Computed values

Crystal & Space group & Theory & Result \\
\hline
TiSnPt$_{2}$S$_{7}$Te & Cm, No. 8 & r2SCAN meta-GGA & unit cell volume (Z = 2) 527.3 Å³ \\
RbKNb$_{2}$O$_{6}$ & P4/mmm, No. 123 & MACE-MPA-0 (machine-learned potential) & unit cell volume 135.8 Å³; number of formula units Z 1; volume per atom 13.58 Å³ \\
InAl$_{2}$P$_{2}$Bi & Imm2, No. 44 & r2SCAN meta-GGA & volume of the conventional unit cell (12 atoms) 306.7 Å³; volume per atom 25.56 Å³ \\
U$_{2}$Co$_{2}$Ga & P4/mbm, No. 127 & DFT-LDA & unit cell volume 158.9 Å³; number of atoms in the cell 10 \\
SrZrO$_{2}$Se & P4/mmm, No. 123 & DFT-LDA & conventional cell volume 90.36 Å³; number of atoms in the cell 5; volume per atom 18.07 Å³ \\
cubic PbVO$_{3}$ & Pm$\bar{3}$m, No. 221 & LDA+U & cell volume 56.48 Å³; number of formula units Z 1; volume per atom 11.29 Å³ \\
ZrW$_{3}$S$_{7}$Se & P3m1, No. 156 & vdW-DF3-opt1 & cell volume 224.2 Å³; number of atoms in the cell 12 \\
BaHfV2O8 & P-3m1 & r²SCAN+rVV10 & conventional cell volume (Z = 1) 196.3 Å³ \\
rhombohedral Ni$_{3}$S$_{2}$ & - & r2SCAN meta-GGA & volume of the unit cell (hexagonal axes) 196.8 Å³; number of formula units Z 3 \\
KNd$_{2}$NbO$_{6}$ & C2/m, No. 12 & r2SCAN meta-GGA & volume of the unit cell 605.6 Å³; number of formula units Z 4; volume per atom 15.14 Å³ \\
TaNb3C2Se4 & Cm & rVV10 & volume of the unit cell 358.9 Å³; number of formula units Z 2 \\
Li$_{2}$ClBr & Pmc2$_{1}$, No. 26 & GGA-PBEsol & unit cell volume 177.8 Å³; number of formula units Z 2; volume per atom 22.23 Å³ \\
perovskite KMgF3 & Pm-3m & HSEsol & unit cell volume 62.00 Å³; number of formula units Z 1 \\
AlO(OH) & Pmn21 & HSE06 hybrid DFT & volume of the unit cell 56.40 Å³; number of atoms in the cell 8; volume per atom 7.050 Å³ \\
Cs$_{2}$HfCl$_{5}$I & I4mm, No. 107 & vdW-DF-cx & cell volume V 602.5 Å³; number of formula units Z 2 \\
NaAsF$_{6}$ & Fm$\bar{3}$m, No. 225 & GGA-PBE & cell volume V 553.5 Å³; number of formula units Z 4 \\